Simulation summary

Compound; Symmetry; Method; Result
CaFe2O4-type CaCo2O4; -; r2SCAN+rVV10; "cell volume V 257.9 Å³; number of formula units Z 4"
BaMnSO; P21/m; r2SCAN; unit cell volume (8 atoms) 161.4 Å³
O5Ta2; Pmmn; HSE06; cell volume V (14 atoms) 192.8 Å³
AlIn2N6Sc3; C2/m; PBE; "unit cell volume 278.1 Å³; number of atoms in the cell 24; volume per atom 11.59 Å³"
WZ InP; -; PET-OMAD-S (machine-learned potential); volume of the unit cell (Z = 2) 101.7 Å³
Cs2ORb; P-3m1; r2SCAN+rVV10; "volume of the unit cell 191.4 Å³; number of formula units Z 1"
stannite Cu2HgSnTe4; -; vdW-DF2; volume of the unit cell (Z = 2) 555.0 Å³
YPt3B; P4mm; r2SCAN; "unit cell volume 79.05 Å³; number of atoms in the cell 5"
Co2HfSi2V; Pmn2_1; PBEsol; "unit-cell volume 154.5 Å³; number of atoms in the cell 12; volume per atom 12.87 Å³"
GeMnTe2; R-3m; r2SCAN; "volume of the conventional unit cell (hexagonal axes, 12 atoms) 309.4 Å³; volume per atom 25.78 Å³"
CNNbTi; P4/mmm; PET-MAD-S 1.6 (machine-learned potential); "unit-cell volume 42.01 Å³; number of atoms in the cell 4"
α-Mn2O3; Ia-3; PET-OMat-S (machine-learned potential); unit cell volume (80 atoms) 887.7 Å³
As2BiCa4; I-42d; r2SCAN+rVV10; unit cell volume (28 atoms) 760.8 Å³
Co3Cu3Ni2; Pmm2; PET-OMat-S (machine-learned potential); "cell volume (Z = 1) 89.28 Å³; volume per atom 11.16 Å³"
Ag3TaTe4; P-43m; r2SCAN+rVV10; "volume of the conventional unit cell 257.4 Å³; number of atoms in the cell 8"
B2LiRu2; P4/mbm; r2SCAN; "cell volume V 95.70 Å³; number of formula units Z 2"